{"compound": "MoO7TeZn2", "space_group": "P21, monoclinic", "system": "N(O), Wyckoff site 2a, x = 0.5, y = 0.11, z = 0.73", "method": "r2SCAN with HSE06 band edges", "(3+/2+) thermodynamic transition level above the valence band edge [eV]": 0.97, "(3+/2+) thermodynamic transition level below the conduction band edge [eV]": 3.83, "(2+/+) thermodynamic transition level above the valence band edge [eV]": 1.32, "(2+/+) thermodynamic transition level below the conduction band edge [eV]": 3.47, "(+/0) thermodynamic transition level above the valence band edge [eV]": 1.45, "(+/0) thermodynamic transition level below the conduction band edge [eV]": 3.35}
{"compound": "Ta2TeSe2", "space_group": "C2/m", "method": "r2SCAN+rVV10", "color coordinate L*": 67, "CIELAB a*": -2, "yellowness (b*)": 4, "CIE 1976 a,b chroma": 4}
{"compound": "CdPPt5", "space_group": "P4/mmm, tetragonal", "method": "r²SCAN", "remark": "metallic, and in good metals electrons carry most of the heat", "κ_e (Wiedemann–Franz, 300 K) [W/m-K]": 47, "K/μ": 3.30, "longitudinal wave velocity [km s⁻¹]": 4.27, "sound velocity v_T (shear mode) [km s⁻¹]": 1.98, "average acoustic velocity [km s⁻¹]": 2.23, "Debye temperature T_D [K]": 266, "minimum phonon thermal conductivity [W/m-K]": 0.73}
{"compound": "Ba3Al2Bi4", "space_group": "C2/c", "method": "r2SCAN+rVV10", "energy above the ground-state hull [meV/atom]": 30, "cohesive energy [eV per atom]": 3.47, "mass density [g/cm^3]": 6.36, "ΔE_f with SOC [eV per atom]": -0.741}
{"compound": "FeHf2P2Pd", "space_group": "P-4m2, tetragonal", "method": "PET-OMat-S (machine-learned potential)", "min. optical phonon freq. at Γ (imag. as negative) [cm^-1]": 98.21}
{"compound": "NaCa2AcO4", "space_group": "I4/mmm", "method": "r²SCAN", "ΔE_f [eV per atom]": -2.9}
{"compound": "UPd5Al2", "space_group": "Fmmm", "system": "neutral Al vacancy, 32-atom cell, from the pure elements", "method": "GGA-PBEsol", "formation energy [eV]": 2.0}
{"compound": "ordered CdSn0.5Si0.5As2", "space_group": "I-42m, tetragonal", "method": "r²SCAN", "min. optical phonon freq. at Γ (imag. as negative) [cm^-1]": 49.37}
{"compound": "As4CuGaSi2", "space_group": "I-42m, tetragonal", "system": "temperature: 300", "method": "r²SCAN", "r2SCAN Boltzmann-transport lattice thermal conductivity κ_l along the best-conducting direction at room temperature [W/m-K]": 34.28, "direction-averaged phonon thermal conductivity of the isotopically pure crystal at room temperature from the Boltzmann transport equation with r2SCAN [W/m-K]": 31.77, "relative weight of four-phonon processes in the scattering of heat-conducting phonons at room temperature (r2SCAN Boltzmann transport) [%]": 10.5, "phonon mean free path at 50% cumulative lattice thermal conductivity at room temperature (BTE, r2SCAN) [nm]": 274.1, "r2SCAN phonon thermal conductivity in the a direction at room temperature from Boltzmann transport theory [W/m-K]": 34.28, "lattice contribution to the thermal conductivity along b at room temperature (Boltzmann transport, r2SCAN meta-GGA) [W/m-K]": 34.28}
{"compound": "As3Cu2La2O", "space_group": "P21/m, monoclinic", "method": "r²SCAN", "V_zz at the O nucleus [×10²¹ V/m²]": 1.01, "O-site field-gradient asymmetry parameter": 0.07, "absolute value of the nuclear quadrupole coupling constant of oxygen [MHz]": 0.626, "highest pure quadrupole resonance frequency of oxygen [MHz]": 0.188}
{"compound": "BaCuF4", "space_group": "Cmc21", "method": "r²SCAN", "calculated band gap E_g [eV]": 1.2}
{"compound": "Cu2HgS3SiTe", "space_group": "Cm, monoclinic", "method": "Boltzmann equation in r2SCAN", "off-diagonal share of the lattice thermal conductivity at room temperature from r2SCAN Boltzmann transport [%]": 11.23, "max-to-min anisotropy ratio of the phonon thermal conductivity at room temperature from r²SCAN BTE calculations": 1.63, "lowest principal lattice thermal conductivity at room temperature from the phonon Boltzmann equation with r2SCAN force constants [W/m-K]": 0.67, "r2SCAN Boltzmann-equation mean phonon linewidth relative to frequency at room temperature [%]": 4.84, "lattice thermal conductivity (κ_xx + κ_yy + κ_zz)/3 at room temperature (r2SCAN, BTE) [W/m-K]": 0.93}
{"compound": "CuGa2Mg", "space_group": "R3m, rhombohedral", "method": "r²SCAN", "wavelength of the reflectance dip [nm]": 420, "reflectivity at the bottom of the spectral dip [%]": 59}
{"compound": "Heusler InPd2Sc", "method": "r²SCAN", "T_c using a Morel–Anderson pseudopotential μ* of 0.10 [K]": 0.74, "T_c using a Morel–Anderson pseudopotential μ* of 0.16 [K]": 0.17}
{"compound": "Cs2RhOCl5", "space_group": "Cmcm", "method": "r2SCAN+rVV10", "energy above the ground-state hull [meV/atom]": 65, "cohesive energy [eV per atom]": 3.32, "mass density [g/cm^3]": 3.80}
{"compound": "AgGaSe2", "space_group": "P-4m2, tetragonal", "method": "GGA-PBEsol", "G_VRH [GPa]": 18.28, "VRH-averaged elastic modulus E [GPa]": 49.79, "elastic stiffness constant C11 [GPa]": 88.42, "elastic stiffness constant C12 [GPa]": 34.01, "elastic stiffness constant C13 [GPa]": 53.52, "elastic stiffness constant C33 [GPa]": 86.03}